DFT results

| Compound | Symmetry | Method | Result |
|---|---|---|---|
| LaFeF6 | R-3, #148 | r2SCAN+U, with HSE06's ε∞ | wavenumber of the highest vibrational mode at the Brillouin zone center with TO–LO splitting 591 cm-1; Δn(0) 0.24 |
| K2MnBr5 | I4mm, #107 | r2SCAN+rVV10, with HSE06's ε∞ | wavenumber of the highest vibrational mode at the Brillouin zone center with TO–LO splitting 283 cm-1 |